DFT results

Within r2SCAN+U, CsYPuBr$_{6}$ [P$\bar{3}$1c, no. 163] is found to have a 5f orbital population per Pu atom (occupied states) of 6.0, a barycentre of the filled part of the Pu 5f band referenced to the valence band edge E$_{v}$ of -0.35 eV, a 4p orbital population per Br atom (occupied states) of 5.4 and a barycentre of the filled part of the Br 4p band referenced to the valence band edge E$_{v}$ of -4.96 eV.
MgPt$_{5}$P [P4/mmm, no. 123] was studied in r²SCAN, where its 5d orbital population per Pt atom (occupied states) equals 9.0, its band center ε_5d − E$_{F}$ of occupied Pt states equals -3.35 eV, its 3p orbital population per P atom (occupied states) equals 3.5 and its band center ε_3p − E$_{F}$ of occupied P states equals -6.07 eV.